Task: estimate the r2SCAN+rVV10 shifted to the HSE06 gap result for C10H22Cl2CuN2 [C2].
Answer: real part of the refractive index at 589 nm with the electric field 4° off the a axis 1.64, refractive index (589 nm, nearly ⊥ ab plane) 1.74 and n (E ∥ b, λ = 589 nm) 1.75

Q: What does r2SCAN+rVV10 give for C14H11ClN2OS [P-1]?
A: The electron DOS mass mde is 5.9 m_0, the effective density of states in the conduction band at 300 K is 3.6e+20 cm^-3, the energy separation to the next conduction band is 0.17 eV, the effective mass (holes) is 5.8 m_0, the hole DOS effective mass is 9.5 m_0 and the valence-band effective DOS at 300 K is 7.4e+20 cm^-3.

Task: estimate the r2SCAN+rVV10 with HSE06 band edges result for I-42d SiO2(110) on Aea2 Si2CN4(100).
Answer: valence band offset of SiO2 with respect to Si2CN4 -1.73 eV and conduction band offset of SiO2 with respect to Si2CN4 0.33 eV

Q: What does r2SCAN+rVV10 shifted to the HSE06 gap give for SrAgScTe3 [P21/m]?
A: The calculated optical absorption onset relative to Eg is 0.41 eV, the direct absorption edge (α = 10 μm⁻¹) is 2.27 eV, the linear absorption coefficient (direct transitions, 589 nm) is 5.0 per μm and the photovoltaic efficiency limit of a 0.5 μm film from direct optical transitions is 20.3 %.

Q: What does r2SCAN give for the (010) surface of Ca4Ni3(CN)2C [C2/m] (ending in Ca4Ni3(CN)2C over Ca4Ni3(CN)2C)?
A: The surface energy γ is 1.10 J/m².

Q: What does HSE06 give for Na2MoO2F4·H2O [P2_12_12_1]?
A: The calculated single-layer band gap is 5.38 eV.

Task: estimate the r2SCAN result for Li3Ir2Ga3 intermetallic [R3m].
Answer: imaginary part of the interband dielectric function at 3 eV 8.9 and imaginary part of the interband dielectric function at 5 eV 4.6

Q: What does r2SCAN+rVV10 give for the potassium cerium neptunium sulfide K2CeNp2S6 [C2/m]?
A: The calculated minimum direct band gap is 0.27 eV.

Q: What does r2SCAN give for CaAg3Ge2 [Immm]?
A: The optical dielectric constant (real part, 633 nm) is 1.2 and the ε″(633 nm) is 13.

Q: What does HSE12 give for the scandium gallium aluminum nitride ScGa2AlN4 [R-3m] (using the ScIn2AlN4 cell parameters)?
A: The calculated band gap is 2.74 eV.

Q: What does HSE06+SOC give for the Ge0.875Si0.125/Si heterojunction grown on Si0.375Ge0.625(001)?
A: The conduction band offset of Si with respect to Ge0.875Si0.125 is -0.715 eV, the valence band offset of Ge0.875Si0.125 with respect to Si is 0.592 eV, the calculated bandgap of Ge0.875Si0.125 is 0.834 eV and the calculated bandgap of Si is 0.711 eV.

Task: estimate the r2SCAN result for Y4Ni3Cu intermetallic [Pmm2].
Answer: electric field gradient (EFG) Vzz at copper nuclei -4.70 ×10²¹ V/m², electric field gradient asymmetry η at the copper nucleus 0.70, Cu quadrupolar coupling magnitude 25.0 MHz and max. NQR freq. (Cu) 13.5 MHz

In experiments on B5H11 (P21/c), the density is 0.745 g/cm³ (monoclinic, solid, below its melting point).
Task: estimate the r2SCAN+rVV10 result for pentaborane(11) [P2_1/c].
Answer: E_hull 32 meV/atom, cohesive energy per atom 3.61 eV atom⁻¹ and mass per unit volume 0.79 g/cm³

Task: estimate the r2SCAN result for Mg8Ni2In [C2/m].
Answer: ΔHf -0.04 eV atom⁻¹

Task: estimate the r2SCAN+SOC result for CsRbF3 [Cm].
Answer: magnetocrystalline anisotropy K 0.012 MJ/m³, magnetic anisotropy energy (MAE) 0.0042 meV per magnetic atom and spin-only magnetisation 0.10 T

Task: estimate the r2SCAN+U result for the thallium calcium plutonium chloride TlCa2PuCl8 [P2/m].
Answer: μ0M 0.16 T

Task: estimate the PBEsol+SOC result for HfMnIrRh intermetallic [F-43m].
Answer: DOS near EF (about ±0.2 eV) 0.328 states/eV per atom, maximum local spin moment 3.775 Bohr magnetons and highest atom-resolved orbital moment mL in absolute value 0.042 Bohr magnetons

Task: estimate the r2SCAN result for Ca13Al14 [C2/m].
Answer: ΔHf -0.30 eV atom⁻¹

Q: What does r2SCAN+U give for the barium mercury nickel fluoride BaHgNiF6 [P-31c]?
A: The calculated band gap is 3.25 eV.

Task: estimate the HSE06 result for a pair made of a substitutional boron impurity at the carbon site and a substitutional scandium impurity at the silicon site (BC–ScSi) in 4H-silicon carbide (remark: B_C–Sc_Si can rearrange into a lower defect).
Answer: association energy (positive = bound) for Fermi level in the middle of the gap -0.34 eV, association energy (positive = bound) for Fermi level at the conduction band minimum -1.16 eV and association energy (positive = bound) for neutral pair from neutral constituents 1.50 eV

Task: estimate the r2SCAN+rVV10 result for MgSnAsP [Cc] (at 600 K).
Answer: frequency at 50% cumulative lattice thermal conductivity 39 cm⁻¹ and frequency at 90% cumulative lattice thermal conductivity 97 cm⁻¹

Task: estimate the r2SCAN+rVV10 result for CsMnZrS3 [Cmcm].
Answer: μ0M 0.32 T and Fermi-level spin polarization -100 %

Task: estimate the r2SCAN result for BaAuAl3 [Cmcm] (remark: metallic, and in good metals electrons carry most of the heat).
Answer: Pugh's ratio B/G 1.81, longitudinal elastic wave velocity (vl) 4.34 km s⁻¹, shear-wave speed cs 2.45 km s⁻¹, mean sound velocity vm 2.72 km s⁻¹, Debye temperature 286 K and κph,min 0.64 W/(m K)

Q: What does r2SCAN give for the copper scandium oxide Cu2ScO4 [I4_1/a] (remark: In frozen waves, with the same functional and other k-points, the mode nearest to the one at 284 cm⁻¹ lies at 296, so that frequency is doubtful)?
A: The percent change in lattice parameter a per 1% change in volume is 0.37 and the % change in c per 1% change in cell volume is 0.27.

Task: estimate the Stillinger-Weber (force field) result for Cd6SeS3Te2 [C2].
Answer: mean atomic volume 28.1 Å³/atom

Task: estimate the r2SCAN result for LaIr2Al9 intermetallic [I4_1/amd] (remark: metallic, and in good metals electrons carry most of the heat).
Answer: Pugh's ratio B/G 1.98, longitudinal elastic wave velocity (vl) 5.68 km s⁻¹, shear-wave speed cs 3.12 km s⁻¹, mean sound velocity vm 3.48 km s⁻¹, Debye temperature 405 K and κph,min 1.0 W/(m K)

Task: estimate the r2SCAN result for the (001) Ba3Si4P6 surface [P2_1/m] (terminated by 2 P, with Ba beneath, from the bulk band edges).
Answer: E_vac − E_CBM 3.69 eV

Q: What does r2SCAN give for the barium gold germanide Ba4Au5Ge3 [Cm]?
A: The mean atomic volume is 27.4 Å³/atom.

Q: What does r2SCAN give for the ytterbium beryllium hydride YbBe2H6 [P-1]?
A: The imaginary part of the interband dielectric function at 3 eV is 1.0 and the imaginary part of the interband dielectric function at 5 eV is 2.1.

Task: estimate the r2SCAN result for rock salt lutetium bismuthide [Fm-3m].
Answer: mean atomic volume 29.8 Å³/atom

Q: What does r2SCAN with HSE06 band edges give for a substitutional carbon impurity at the phosphorus site (CP) in silver cadmium phosphide Ag2Cd3P10 [R3m] (Wyckoff position 3a (0, 0, 0.53))?
A: The number of unpaired electrons in the 0 charge state is 1 and the number of unpaired electrons in the -1 charge state is 0.00.

Task: estimate the r2SCAN+rVV10 result for CoCdIn2 [P42/mnm] (remark: the magnetic order is undecided).
Answer: net spin moment 0.00 μB/atom